[r²SCAN + spin-orbit coupling] MgZnSeS (P3m1), p-type conduction: S (600 K, doping 1e+18 cm⁻³) = 596 uV/K, S (600 K, doping 1e+19 cm⁻³) = 400 uV/K, S (600 K, doping 1e+20 cm⁻³) = 217 uV/K, S (600 K, doping 1e+21 cm⁻³) = 92 uV/K
[HSE06 + spin-orbit coupling] PtSnSe4 (P2/m), electrons: S (600 K, doping 1e+18 cm⁻³) = -710 uV/K, S (600 K, doping 1e+19 cm⁻³) = -514 uV/K, S (600 K, doping 1e+20 cm⁻³) = -317 uV/K, S (600 K, doping 1e+21 cm⁻³) = -129 uV/K
[r²SCAN + spin-orbit coupling] Sr4SnS5 (I4), p-type conduction: S (600 K, doping 1e+18 cm⁻³) = 675 uV/K, S (600 K, doping 1e+19 cm⁻³) = 476 uV/K, S (600 K, doping 1e+20 cm⁻³) = 276 uV/K, S (600 K, doping 1e+21 cm⁻³) = 63 uV/K
[HSE06 + spin-orbit coupling] CaV2O6 (C2/m), electron transport: S (600 K, doping 1e+18 cm⁻³) = -835 uV/K, S (600 K, doping 1e+19 cm⁻³) = -637 uV/K, S (600 K, doping 1e+20 cm⁻³) = -439 uV/K, S (600 K, doping 1e+21 cm⁻³) = -243 uV/K
[HSE06 + spin-orbit coupling] Cu2SnSeS2 (Cmc2_1), electron transport: S (600 K, doping 1e+18 cm⁻³) = -318 uV/K, S (600 K, doping 1e+19 cm⁻³) = -150 uV/K, S (600 K, doping 1e+20 cm⁻³) = -85 uV/K
[r²SCAN + spin-orbit coupling] ZnBeO2 (I-42d), electron transport: S (600 K, doping 1e+18 cm⁻³) = -461 uV/K, S (600 K, doping 1e+19 cm⁻³) = -267 uV/K, S (600 K, doping 1e+20 cm⁻³) = -102 uV/K
[HSE06 + spin-orbit coupling] Ag2BeGeSe4 (I-4), electron transport: S (600 K, doping 1e+18 cm⁻³) = -361 uV/K, S (600 K, doping 1e+19 cm⁻³) = -183 uV/K, S (600 K, doping 1e+20 cm⁻³) = -105 uV/K
[r²SCAN + spin-orbit coupling] double perovskite Ca2AlTaO6, p-type conduction: S (600 K, doping 1e+18 cm⁻³) = 861 uV/K, S (600 K, doping 1e+19 cm⁻³) = 663 uV/K, S (600 K, doping 1e+20 cm⁻³) = 464 uV/K, S (600 K, doping 1e+21 cm⁻³) = 268 uV/K
[HSE06 + spin-orbit coupling] Ca2InN (Cmcm), electrons: S (600 K, doping 1e+18 cm⁻³) = 19 uV/K, S (600 K, doping 1e+19 cm⁻³) = 19 uV/K, S (600 K, doping 1e+20 cm⁻³) = 18 uV/K, S (600 K, doping 1e+21 cm⁻³) = 1 uV/K
[r²SCAN + spin-orbit coupling] ScGe2TaO8 (I-4m2), holes: S (600 K, doping 1e+18 cm⁻³) = 810 uV/K, S (600 K, doping 1e+19 cm⁻³) = 612 uV/K, S (600 K, doping 1e+20 cm⁻³) = 415 uV/K, S (600 K, doping 1e+21 cm⁻³) = 229 uV/K
[r²SCAN + spin-orbit coupling] Ag3O (P-31m), p-type conduction (remark: The undoped crystal's own electrons and holes change the coefficient by 10 μV/K or more up to 10²¹ per cm³ at 300 K, up to 10²¹ at 600 K and up to 10²¹ at 900 K, and the second set's often at heavier doping and lower temperature too. Those values, of which some even have their sign reversed, hang on the overlap, and on giving electrons and holes the same relaxation time. r2SCAN can close a real gap. HSE06 gives these bands no gap): S (600 K, doping 1e+18 cm⁻³) = -13 uV/K, S (600 K, doping 1e+19 cm⁻³) = -13 uV/K, S (600 K, doping 1e+20 cm⁻³) = -11 uV/K, S (600 K, doping 1e+21 cm⁻³) = 6 uV/K
[r²SCAN + spin-orbit coupling] corundum-type Mg4Nb2O9, electron transport: S (600 K, doping 1e+18 cm⁻³) = -658 uV/K, S (600 K, doping 1e+19 cm⁻³) = -460 uV/K, S (600 K, doping 1e+20 cm⁻³) = -267 uV/K
[r²SCAN + spin-orbit coupling] Ba3Y2WO9 (P-3m1), p-type conduction: S (600 K, doping 1e+18 cm⁻³) = 794 uV/K, S (600 K, doping 1e+19 cm⁻³) = 596 uV/K, S (600 K, doping 1e+20 cm⁻³) = 400 uV/K, S (600 K, doping 1e+21 cm⁻³) = 220 uV/K
[r²SCAN + spin-orbit coupling] MoZn7 (Fm-3m), electron transport (remark: The undoped crystal's own electrons and holes change the coefficient by 10 μV/K or more up to 10²¹ per cm³ at 300 K, up to 10²¹ at 600 K and up to 10²¹ at 900 K, and the second set's often at heavier doping and lower temperature too. Those values, of which some even have their sign reversed, hang on the overlap, and on giving electrons and holes the same relaxation time. HSE06 gives these bands no gap): S (600 K, doping 1e+18 cm⁻³) = 4 uV/K, S (600 K, doping 1e+19 cm⁻³) = 4 uV/K, S (600 K, doping 1e+20 cm⁻³) = 4 uV/K, S (600 K, doping 1e+21 cm⁻³) = 4 uV/K
[r²SCAN + spin-orbit coupling] Ba2YAg5S6 (C2/m), p-type conduction: S (600 K, doping 1e+18 cm⁻³) = 610 uV/K, S (600 K, doping 1e+19 cm⁻³) = 413 uV/K, S (600 K, doping 1e+20 cm⁻³) = 225 uV/K, S (600 K, doping 1e+21 cm⁻³) = 90 uV/K
[HSE06 + spin-orbit coupling] HgP2 (P63/mmc), holes: S (600 K, doping 1e+18 cm⁻³) = 5 uV/K, S (600 K, doping 1e+19 cm⁻³) = 223 uV/K, S (600 K, doping 1e+20 cm⁻³) = 123 uV/K, S (600 K, doping 1e+21 cm⁻³) = 110 uV/K
[HSE06 + spin-orbit coupling] CaB4O7 (Pmn21), holes: S (600 K, doping 1e+18 cm⁻³) = 790 uV/K, S (600 K, doping 1e+19 cm⁻³) = 592 uV/K, S (600 K, doping 1e+20 cm⁻³) = 394 uV/K, S (600 K, doping 1e+21 cm⁻³) = 198 uV/K
[r²SCAN + spin-orbit coupling] La2Hf2O5S2 (I4/mmm), electron transport: S (600 K, doping 1e+18 cm⁻³) = -551 uV/K, S (600 K, doping 1e+19 cm⁻³) = -352 uV/K, S (600 K, doping 1e+20 cm⁻³) = -156 uV/K
[HSE06 + spin-orbit coupling] CuInS2 (Pna2_1), p-type conduction: S (600 K, doping 1e+18 cm⁻³) = 670 uV/K, S (600 K, doping 1e+19 cm⁻³) = 473 uV/K, S (600 K, doping 1e+20 cm⁻³) = 280 uV/K, S (600 K, doping 1e+21 cm⁻³) = 117 uV/K
[r²SCAN + spin-orbit coupling] KLiBeF4 (P6_3), electron transport: S (600 K, doping 1e+18 cm⁻³) = -530 uV/K, S (600 K, doping 1e+19 cm⁻³) = -334 uV/K, S (600 K, doping 1e+20 cm⁻³) = -152 uV/K
[HSE06 + spin-orbit coupling] ZrS3 (Cmcm), electron transport: S (600 K, doping 1e+18 cm⁻³) = -588 uV/K, S (600 K, doping 1e+19 cm⁻³) = -391 uV/K, S (600 K, doping 1e+20 cm⁻³) = -199 uV/K, S (600 K, doping 1e+21 cm⁻³) = -56 uV/K
[HSE06 + spin-orbit coupling] GeF3 (Fm-3m), electron transport: S (600 K, doping 1e+18 cm⁻³) = -618 uV/K, S (600 K, doping 1e+19 cm⁻³) = -420 uV/K, S (600 K, doping 1e+20 cm⁻³) = -228 uV/K, S (600 K, doping 1e+21 cm⁻³) = -77 uV/K
[HSE06 + spin-orbit coupling] BeSnAsP (I2_12_12_1), p-type conduction: S (600 K, doping 1e+18 cm⁻³) = 509 uV/K, S (600 K, doping 1e+19 cm⁻³) = 321 uV/K, S (600 K, doping 1e+20 cm⁻³) = 171 uV/K, S (600 K, doping 1e+21 cm⁻³) = 70 uV/K
[HSE06 + spin-orbit coupling] AgAuO2 (P2_1/c), p-type conduction: S (600 K, doping 1e+18 cm⁻³) = 680 uV/K, S (600 K, doping 1e+19 cm⁻³) = 483 uV/K, S (600 K, doping 1e+20 cm⁻³) = 295 uV/K, S (600 K, doping 1e+21 cm⁻³) = 154 uV/K
[r²SCAN + spin-orbit coupling] zinc-blende GaP (F-43m), electrons: S (600 K, doping 1e+18 cm⁻³) = -624 uV/K, S (600 K, doping 1e+19 cm⁻³) = -426 uV/K, S (600 K, doping 1e+20 cm⁻³) = -237 uV/K, S (600 K, doping 1e+21 cm⁻³) = -105 uV/K
[r²SCAN + spin-orbit coupling] SrZrO3 (Imma), p-type conduction: S (600 K, doping 1e+18 cm⁻³) = 833 uV/K, S (600 K, doping 1e+19 cm⁻³) = 635 uV/K, S (600 K, doping 1e+20 cm⁻³) = 437 uV/K, S (600 K, doping 1e+21 cm⁻³) = 244 uV/K
[r²SCAN + spin-orbit coupling] CaMg(AsO4)F (C2/c), p-type conduction (remark: The holes are so heavy that they may hop rather than move in bands, which the calculation assumes): S (600 K, doping 1e+18 cm⁻³) = 854 uV/K, S (600 K, doping 1e+19 cm⁻³) = 656 uV/K, S (600 K, doping 1e+20 cm⁻³) = 458 uV/K, S (600 K, doping 1e+21 cm⁻³) = 265 uV/K
[HSE06 + spin-orbit coupling] Zn3InGaO6 (R3m), p-type conduction: S (600 K, doping 1e+18 cm⁻³) = 699 uV/K, S (600 K, doping 1e+19 cm⁻³) = 501 uV/K, S (600 K, doping 1e+20 cm⁻³) = 303 uV/K, S (600 K, doping 1e+21 cm⁻³) = 112 uV/K
[HSE06 + spin-orbit coupling] Ti9SnO20 (C2/m), holes: S (600 K, doping 1e+18 cm⁻³) = 660 uV/K, S (600 K, doping 1e+19 cm⁻³) = 462 uV/K, S (600 K, doping 1e+20 cm⁻³) = 266 uV/K, S (600 K, doping 1e+21 cm⁻³) = 94 uV/K
[r²SCAN + spin-orbit coupling] Tl3BiCl6 (P4_2/m), p-type conduction: S (600 K, doping 1e+18 cm⁻³) = 657 uV/K, S (600 K, doping 1e+19 cm⁻³) = 459 uV/K, S (600 K, doping 1e+20 cm⁻³) = 266 uV/K, S (600 K, doping 1e+21 cm⁻³) = 98 uV/K
[r²SCAN + spin-orbit coupling] CdS (P6_3mc), electron transport: S (600 K, doping 1e+18 cm⁻³) = -352 uV/K, S (600 K, doping 1e+19 cm⁻³) = -170 uV/K, S (600 K, doping 1e+20 cm⁻³) = -48 uV/K
[HSE06 + spin-orbit coupling] KMgBi (P4/nmm), electron transport: S (600 K, doping 1e+18 cm⁻³) = -252 uV/K, S (600 K, doping 1e+19 cm⁻³) = -103 uV/K